First-principles data

r2SCAN gives La₂CoCu (space group P4/mmm, #123) a first-neighbor distance r(La–Co) of 3.09 Å and a first-neighbor distance r(La–Cu) of 3.16 Å.
PBEsol predicts that Li₃MoO₃Cl₃ (space group R3, #146) has a V/N of 14.5 Å3/atom.
r2SCAN predicts that Sc₅Au₄Ga (space group P4/mmm, #123) has a DOS at the Fermi level (SOC included) of 0.59 per eV per atom.
PBEsol gives L12 PdCu₃ (space group Pm-3m, #221) (remark: without LO-TO splitting) a highest phonon wavenumber at q = 0 (without LO–TO splitting) of 250 cm⁻¹.
HSE06 predicts that a complex of Sc at the Hf position and interstitial Li in monoclinic hafnium(IV) oxide (remark: some electrons of Sc_Hf–Li_i(-1) may be the host's own) has a binding energy (positive means attraction) for Sc_Hf⁻ + Liᵢ⁰ -> (Sc_Hf–Liᵢ)⁻ of 0.32 eV.
HSE06 gives Ti₂Mo₂C₃N (space group R-3m, #166) (on the lattice of Ti2Cr2C3N) a calculated electronic band gap of 0.00 eV.
r2SCAN predicts that Cs2Pu3O6 (space group C2/m) has a DOS at the Fermi level (SOC included) of 0.56 per eV per atom.
PET-OMat-S (machine-learned potential) gives InGaAlAs₃ (space group P6₃mc, #186) an enthalpy of formation of -0.32 eV atom⁻¹.
r2SCAN+rVV10 predicts that molybdenum tetrafluoride oxide (MoOF₄) (space group P2₁/c, #14) has an elastic stiffness constant C11 of 39.3 GPa, an elastic stiffness constant C12 of 11.7 GPa, an elastic stiffness constant C13 of 12.0 GPa, an elastic stiffness constant C22 of 24.9 GPa, an elastic stiffness constant C23 of 10.3 GPa and an elastic stiffness constant C33 of 26.4 GPa.
r2SCAN predicts that K₃Y₃RhO₈ (space group R-3m, #166) has a first-neighbor distance r(Rh–O) of 2.08 Å, a first-neighbor distance r(Y–O) of 2.25 Å and a first-neighbor distance r(K–O) of 2.75 Å.
r2SCAN predicts that NdCuGe2 (space group Cmcm) has a per-atom electron population of the occupied Ge(4p) states of 2.9 and an occupied Ge 4p band center relative to the Fermi level of -3.49 eV.
r2SCAN gives Sc4RhAg3 (space group P4/mmm) a σ_abs/V for a small spherical nanoparticle in water at λ = 400–700 nm of 26 μm²/μm³ and a σ_abs/V for a small spherical nanoparticle in water at λ = 700–1350 nm of 9.9 μm²/μm³.
r2SCAN predicts that Hf₄NiIr (space group I422, #97) has an ωp of 2.63 eV, an rms Fermi velocity ⟨v_F²⟩^(1/2) of 1.95 ×10⁵ m/s, a resistivity–mean free path product (ρλ) of 16.2 ×10⁻¹⁶ Ω m², a lowest Drude plasma frequency of 2.52 eV, a ħω_p (max) of 2.84 eV and a ρ0λ along the best axis of 16.2 ×10⁻¹⁶ Ω m².
HSE06 predicts that HfPtCu₂ (space group P4/mmm, #123) has a density of states within about 0.2 eV of the Fermi energy of 0.730 states/eV per atom.
HSEsol gives Ca₅Ag₁₂ZnTe₁₂ (space group P-31m, #162) a V/N of 26.0 Å3/atom.
r2SCAN+U gives Na5Li4Ti5O14 (space group P1) a V/N of 10.1 Å3/atom.
r2SCAN + SOC predicts that InSb₃S₆ (space group P2₁/m, #11) (remark: The undoped crystal's own electrons and holes change the coefficient by 10 μV/K or more up to 10¹⁸ per cm³ at 900 K, and the second set's often at heavier doping and lower temperature too. Those values hang on the gap, and on giving electrons and holes the same relaxation time. r2SCAN usually makes a gap too narrow. HSE06 gives these bands a gap of 1.73 eV) has an intrinsic conductivity normalised by the scattering time τ along the axis of highest σ at 900 K of 0.010 ×10¹⁸ per Ω m s, a σ2/τ (undoped, 900 K) of 0.0011 ×10¹⁸ per Ω m s and a relaxation-time-normalized conductivity at 900 K (undoped, third-highest principal value) of 0.00059 ×10¹⁸ per Ω m s.
PBE0 gives Pb4FeSb6S14 (space group P21/c) a Fe spin moment of 3.50 μ_B.
r2SCAN predicts that CuCoSe4 (space group P21/c) has a rigidity modulus of 43.6 GPa, an E-modulus of 111 GPa, a Poisson's ratio of 0.28, a ρ of 6.77 g/cm3, a bulk modulus B of 82.1 GPa and an elastic anisotropy (universal index) of 0.10.
r2SCAN with HSE06 band edges predicts that Se on Al's site in defect chalcopyrite HgAl2Se4 (space group I-4) (site 2b at 0 0 0.5) (remark: further charges may be stable) has a N_unpaired (q = +1) of 0.00, a N_unpaired (q = 0) of 1 and a N_unpaired (q = -1) of 0.00.
MACE-MPA-0 (machine-learned potential) predicts that GaAl₄PAs₄ (space group R3m, #160) has a bulk modulus of 83 GPa.
r2SCAN with HSE06 band edges gives a vacancy on the S sublattice in RbPt₂S₃ (space group R-3m, #166) a (2+/+) CTL above the VBM of 0.25 eV, a (2+/+) CTL below the CBM of 1.92 eV, a (+/0) CTL above the VBM of 0.57 eV, a (+/0) CTL below the CBM of 1.60 eV, a (0/-) CTL above the VBM of 1.91 eV and a (0/-) CTL below the CBM of 0.26 eV.
r2SCAN predicts that Sc₃FeC₄ (space group Immm, #71) has a mean net atomic charge of Sc from Bader analysis of 1.65 e, a mean net atomic charge of Fe from Bader analysis of 0.34 e and a mean net atomic charge of C from Bader analysis of -1.32 e.
r2SCAN predicts that Hf₄BN₂ (space group Cmcm, #63) has an unscreened Drude plasma energy of 3.20 eV, a lowest of the three principal unscreened plasma energies of 2.80 eV, an energy of the lowest-lying plasmon of 19.84 eV, a −Re(ε)/Im(ε) at a wavelength of 633 nm of 0.06, a solar-weighted absorptance of an optically thick sample of 47 % and a light transmittance τv of a 10 nm layer of 33 %.
HSE06 predicts that C2H7GdO8S (space group P-1) has an optical permittivity ε_opt of 2.64, a n of 1.62, a double refraction of 0.070, a below-gap reflectance of 0.057 and an optical polarizability of 14.5 Å³ per formula unit.
r2SCAN predicts that Mo₃Cr₂MnB₄ (space group Amm2, #38) has a log-log slope of magnetic moment versus volume of 4.33 and a bulk modulus B of 272 GPa.
r2SCAN+rVV10 predicts that a L12 NbRh₃(111)/rhombohedral Tl₂O(0001) junction has a shortest nearest-neighbour distance across the interface of 2.65 Å and an interface dipole potential of 1.25 eV.
r2SCAN+rVV10 predicts that ordered Sn₀.₂₅Ge₀.₇₅Cl₂ (space group P1, #1) has a first-neighbor distance r(Ge–Cl) of 2.28 Å and a first-neighbor distance r(Sn–Cl) of 2.50 Å.
r2SCAN predicts that the (001) surface of CsPO3 (space group P-421c) has a surface formation energy of 0.25 J m-2.
RPBE predicts that the (0001) surface of LuSiO (space group R-3m) has a DFT (RPBE) adsorption energy for N* of 3.30 eV.
r2SCAN gives KSb₂(PO₄)(SO₄)₂ (space group P-1, #2) a calculated direct band gap with SOC of 4.75 eV.
r2SCAN+rVV10 predicts that Mg₂ZrN₂ (space group P-3m1, #164) (remark: metallic, and in good metals electrons carry most of the heat) has an electronic thermal conductivity at room temperature from the Wiedemann–Franz law (r2SCAN) of 44 W/m-K, a B/G ratio of 1.92, a longitudinal elastic wave velocity (vl) of 7.07 km s⁻¹, a speed of sound (transverse waves) of 3.92 km s⁻¹, an average sound velocity of 4.37 km s⁻¹, a T_Debye of 545 K and a lower limit of lattice thermal conductivity of 1.5 W/m-K.